Simulation summary

formula; space group; theory; energy relative to the R3̄m phase [meV per atom]
Ba₂STe; R3m, no. 160; SOGGA; 49.40